## orthorhombic BaPdAl2 (space group Cmcm, orthorhombic)
r2SCAN results
CIELAB lightness L*: 72
colour parameter a*: 2
CIELAB b*: 8
chroma (C*_ab): 8

## orthorhombic Ru5AuGa6 (space group Immm, orthorhombic)
r2SCAN results
CIELAB lightness L*: 73
colour parameter a*: -2
CIELAB b*: 3
chroma (C*_ab): 3